DFT results

formula & symmetry & system & functional & r²SCAN adsorption energy of F [eV] \\
\hline
L10 GaTi & - & (110) slab & r2SCAN meta-GGA & -1.776 \\
Ni12P7Sc2 & P-6 & (10-10) slab, slab: large & r2SCAN meta-GGA & -1.969 \\
Al2Cu2Ru & I4/mmm & (001) slab, slab: large & r2SCAN meta-GGA & -2.23 \\